Calculated properties

Calculations on In₂Sr₂BaSb₄ [No. 12] with r2SCAN+rVV10 yield a reflectance (450 nm) of 44 %, a reflectance (550 nm) of 42 %, a reflectance (633 nm) of 41 % and a reflectance (650 nm) of 41 %.
With DFT-r2SCAN, we obtain for Sn₄NiPd₂ [No. 166] (+4.5% uniaxial strain along [1-100]) a volume of 20 Å³ per atom.